Simulation summary

formula	symmetry	system	method	remark	highest power factor over relaxation time (300 K) [×10¹⁰ W/(m K² s)]	highest power factor over relaxation time (600 K) [×10¹⁰ W/(m K² s)]	highest power factor over relaxation time (900 K) [×10¹⁰ W/(m K² s)]
PuBr3-type dysprosium(III) chloride	-	mobile electrons	HSE06 hybrid DFT	-	4.6	13	24
orthorhombic Ag2GeSiTe4	Fmm2	mobile electrons	HSE06+SOC	-	12	42	75
tetragonal AgCuIn2S4	I-42m	valence-band holes	r2SCAN+SOC	The undoped crystal's own electrons and holes change the coefficient by 10 μV/K or more up to 10¹⁹ per cm³ at 600 K and up to 10²⁰ at 900 K, and the second set's often at heavier doping and lower temperature too. Those values, of which some even have their sign reversed, hang on the gap, and on giving electrons and holes the same relaxation time. r2SCAN usually makes a gap too narrow. HSE06 gives these bands a gap of 1.09 eV	13	37	55
cubic Mg6O8Si	Fm-3m	valence-band holes	HSE06+SOC	-	32	49	53